monoclinic LuNbO4 (lutetium orthoniobate) (space group P2/c), at the lattice parameters of BiNbO4 by HSE06+BSE (remark: doubtful) → binding energy of the lowest direct exciton 1.285 eV, energy of the lowest bright exciton 4.210 eV, refractive index at 589 nm with excitons 2.192
monoclinic C8H18N2S4 (space group C2/m) by HSE06+BSE → binding energy of the lowest direct exciton 2.243 eV
orthorhombic AlSbO4 (aluminium antimonate) (space group Cmcm) by G0W0+BSE → binding energy of the lowest direct exciton 0.532 eV, refractive index at 589 nm with excitons 1.885
trigonal LuInW2O8 (space group P-3m1) by HSE06+BSE (remark: doubtful) → binding energy of the lowest direct exciton 1.518 eV, energy of the lowest bright exciton 3.834 eV, refractive index at 589 nm with excitons 1.991
titanite-type CaSi2O5 (space group C2/c) by HSE06+BSE → binding energy of the lowest direct exciton 0.759 eV, refractive index at 589 nm with excitons 1.762
orthorhombic LaO2 (space group Immm) by HSE06+BSE (remark: doubtful) → binding energy of the lowest direct exciton 1.187 eV, refractive index at 589 nm with excitons 2.038
monoclinic Mg3Nb2O8 (space group C2/m), -4.5% strain along the [001] axis, no transverse cell relaxation by HSE06+BSE → binding energy of the lowest direct exciton 1.634 eV, energy of the lowest bright exciton 4.880 eV, refractive index at 589 nm with excitons 1.973
LiNbO3-type ZnTiO3 (space group R3c) by HSE06+BSE → binding energy of the lowest direct exciton 0.483 eV, energy of the lowest bright exciton 4.245 eV, refractive index at 589 nm with excitons 2.445
triclinic C10H12P2O4 (space group P-1) by HSE06+BSE → binding energy of the lowest direct exciton 2.400 eV, energy of the lowest bright exciton 3.937 eV
monoclinic SiH4 (silicon tetrahydride) (space group C2/c), P = 2 GPa by G0W0+BSE → binding energy of the lowest direct exciton 0.869 eV, energy of the lowest bright exciton 8.213 eV, refractive index at 589 nm with excitons 1.749
CsLiZrF6 (space group P312) by HSE06+BSE → binding energy of the lowest direct exciton 3.677 eV, energy of the lowest bright exciton 6.356 eV, refractive index at 589 nm with excitons 1.520
orthorhombic IF5 (iodine(V) fluoride) (space group Cmc21), P = 4 GPa by G0W0+BSE → binding energy of the lowest direct exciton 1.982 eV, energy of the lowest bright exciton 6.052 eV, refractive index at 589 nm with excitons 1.612
SrO2 (space group C2/c), at 2.5 GPa by HSE06+BSE → binding energy of the lowest direct exciton 2.444 eV, energy of the lowest bright exciton 4.782 eV, refractive index at 589 nm with excitons 1.869
cristobalite-like boron orthophosphate by HSE06+BSE → binding energy of the lowest direct exciton 1.356 eV, refractive index at 589 nm with excitons 1.651; vs observed: refractive index 1.597 (high-cristobalite type, at 589 nm, mean index)
trigonal GaPbIO6 (space group P312), under biaxial strain of +1% in the (0001) plane, other dimensions fixed by G0W0+BSE → binding energy of the lowest direct exciton 0.537 eV, energy of the lowest bright exciton 4.184 eV, refractive index at 589 nm with excitons 2.020
orthorhombic CaO2 (calcium dioxide) (space group Immm), P = 5 GPa by HSE06+BSE → binding energy of the lowest direct exciton 2.012 eV
B3 burnt lime by HSE06+BSE → binding energy of the lowest direct exciton 0.747 eV, energy of the lowest bright exciton 4.438 eV, refractive index at 589 nm with excitons 1.967; vs observed: CaO (cubic, Fm-3m): refractive index 1.837 (293 K)
orthorhombic CsBrF2 (space group Pnnm), under biaxial strain of +1.5% in the (010) plane, other dimensions fixed by G0W0+BSE → binding energy of the lowest direct exciton 3.948 eV, energy of the lowest bright exciton 6.135 eV, refractive index at 589 nm with excitons 1.505